Calculated properties

Fe6Co (space group R-3m) by DFT (r2SCAN) -> shear modulus μ 66 GPa
TiTa4C5 (space group I4/m) by DFT (r2SCAN) -> shear modulus μ 231 GPa, Young's modulus 561 GPa
Sc6MgAg5 (space group Immm) by DFT (r2SCAN) -> shear modulus μ 33.4 GPa, Young's modulus 88.0 GPa, Poisson ratio (ν) 0.32, ρ 5.67 g/cm3, bulk modulus B 80.8 GPa, elastic anisotropy (universal index) 1.0
Sc4HfIn5 (space group P4/mmm) by DFT (r2SCAN) -> shear modulus μ 47.3 GPa, Young's modulus 118 GPa, Poisson ratio (ν) 0.25, ρ 7.03 g/cm3, bulk modulus B 78.6 GPa, elastic anisotropy (universal index) 0.45
FeCo4Zn (space group Cmmm) by DFT (r2SCAN) -> shear modulus μ 85.3 GPa, Young's modulus 221 GPa, Poisson ratio (ν) 0.29, ρ 8.68 g/cm3, bulk modulus B 178 GPa, elastic anisotropy (universal index) 2.7
La2Be2O5 (space group C2/c) by DFT (r2SCAN) -> shear modulus μ 82.4 GPa, Young's modulus 210 GPa, Poisson ratio (ν) 0.27, ρ 6.07 g/cm3, bulk modulus B 150 GPa, elastic anisotropy (universal index) 0.48 [expt.: density = 6.061 g/cm³ (monoclinic, single crystal)]
LiNiGa2 (space group P4/mmm) by r²SCAN+rVV10 -> shear modulus μ 42 GPa, Young's modulus 109 GPa
Ti2Te (space group C2/m) by DFT (r2SCAN) -> shear modulus μ 44.1 GPa, Young's modulus 109 GPa, Poisson ratio (ν) 0.24, ρ 5.97 g/cm3, bulk modulus B 69.5 GPa, elastic anisotropy (universal index) 0.61